{"formula": "TaPtS2Se2", "sg": "P3m1, No. 156", "case": "neutral vacant selenium site (next to 3 Pt), relative to the pure elements, supercell of 24 atoms", "xc": "rVV10", "formation energy E_f [eV]": 1.5}
{"formula": "Gd2H2Br3Cl", "sg": "P3m1, No. 156", "xc": "r2SCAN+rVV10", "m_e* (DOS) [mₑ]": 21, "effective density of states in the conduction band at 300 K [cm^-3]": 2.4e+21, "energy offset of the next same-spin conduction band [eV]": 0.00, "hole effective mass m_p* [mₑ]": 2.0, "effective hole mass for density of states calculations [mₑ]": 2.4, "effective valence band density of states (300 K) [cm^-3]": 9.6e+19}
{"formula": "HfTe2S6", "sg": "C2/m, No. 12", "xc": "r2SCAN+rVV10", "Hf 5d PDOS per atom integrated over occupied states": 2.6, "Te 5s PDOS per atom integrated over occupied states": 2.0, "occupied Te 5s band center relative to the valence band maximum [eV]": -11.32, "Te 5p PDOS per atom integrated over occupied states": 3.0, "S 3p PDOS per atom integrated over occupied states": 4.5, "occupied S 3p band center relative to the valence band maximum [eV]": -2.79}
{"formula": "PaBr4F", "sg": "I4/m, No. 87", "xc": "r2SCAN+rVV10", "zz component of the Pa electric-field-gradient tensor in its principal axis system [×10²¹ V/m²]": 1.31, "EFG asymmetry (Pa)": 0.00, "zz component of the Br electric-field-gradient tensor in its principal axis system [×10²¹ V/m²]": 8.43, "EFG asymmetry (Br)": 0.62, "Br quadrupolar coupling magnitude [MHz]": 62.9, "Br NQR frequency ν_NQR (highest line) [MHz]": 33.4}
{"formula": "Tl2InCrCl6", "sg": "R-3, No. 148", "xc": "r2SCAN+U+rVV10", "atomic volume [A^3/atom]": 27}
{"formula": "Ba3MgPtO6", "sg": "R-3c, No. 167", "xc": "r2SCAN", "zz component of the Ba electric-field-gradient tensor in its principal axis system [×10²¹ V/m²]": 11.5, "EFG asymmetry (Ba)": 0.32, "Ba quadrupolar coupling magnitude [MHz]": 65.8, "Ba NQR frequency ν_NQR (highest line) [MHz]": 33.5, "zz component of the Mg electric-field-gradient tensor in its principal axis system [×10²¹ V/m²]": -1.30, "EFG asymmetry (Mg)": 0.00}
{"formula": "CdMoTeO6", "sg": "P-42_1m, No. 113", "xc": "r2SCAN+rVV10", "averaged Cd self-IFC [N/m]": 148, "averaged Mo self-IFC [N/m]": 879, "averaged Te self-IFC [N/m]": 392, "averaged O self-IFC [N/m]": 234}
{"formula": "AlGeSe3", "sg": "P-31m", "xc": "r2SCAN+rVV10", "∂E_g/∂p [meV/GPa]": -25.9, "computed band gap volume deformation potential [eV]": 0.68, "bulk modulus B [GPa]": 26.4}
{"formula": "Ag4SnBi", "sg": "P4/mmm", "xc": "r2SCAN", "N(E) within ~0.2 eV of E_F [states/eV per atom]": 0.335}
{"formula": "Mg4Mn5Te3O18", "sg": "C2/c, No. 15", "xc": "r2SCAN+U", "electron effective mass [mₑ]": 0.40}
{"formula": "SrCuTiSe3", "sg": "Cmcm, No. 63", "xc": "r2SCAN", "NN Cu–Se separation [Å]": 2.40, "NN Ti–Se separation [Å]": 2.68, "NN Sr–Se separation [Å]": 3.12}
{"formula": "Ga34Ge3S35", "sg": "Cm, No. 8", "xc": "HSE06+D3", "total magnetic moment per atom [μB per atom]": 0.0}
{"formula": "Ba2LuIrO6", "sg": "Fm-3m, No. 225", "xc": "HSE06", "max. abs. magnetic moment per Ir atom (within atomic spheres) [μB]": 0.92, "max. abs. magnetic moment per O atom (within atomic spheres) [μB]": 0.10}
{"formula": "alpha-quartz SiO2", "case": "fluorine atom occupying an oxygen lattice site paired with a boron atom occupying a silicon lattice site", "xc": "HSE06", "remark": "the host may rearrange around F_O(0)", "pairing energy for neutral pair from neutral constituents (positive = bound) [eV]": 6.77}
{"formula": "CsAsF4(100) surface", "sg": "C2, No. 5", "case": "19.0 Å thick", "xc": "r2SCAN-L", "remark": "doubtful: it includes the strain energy of another functional's geometry", "surface energy per unit area [J/m2]": 0.1}
{"formula": "C18H36F6N4NiO6S4", "sg": "P-1", "xc": "r2SCAN+rVV10", "F 2p PDOS per atom integrated over occupied states": 5.1, "occupied F 2p band center relative to the valence band maximum [eV]": -7.32}